First-principles data

## ZnAl2SnN4 in Pm
DFT (r2SCAN) results
density: 5.122 g/cm3
avg. NN distance rNN: 1.919 Å
lattice constant a: 5.280 Å
length of lattice vector b: 3.237 Å
c: 5.579 Å
lattice angle β of the conventional cell: 90.00 degrees

## B3AlP3As in #38, at 4.5 GPa
DFT (r2SCAN) results
wavenumber of the lowest-lying optical phonon at the Brillouin zone centre (negative if imaginary): 68.88 1/cm

## Eu2SI2 in R-3m
hybrid DFT (HSE06) results
calculated electronic band gap: 1.6 eV

## hafnium palladium zinc silicide HfPdZnSi2 in #119
hybrid DFT (HSE06) results
wavenumber of the lowest-lying optical phonon at the Brillouin zone centre (negative if imaginary): 113.8 1/cm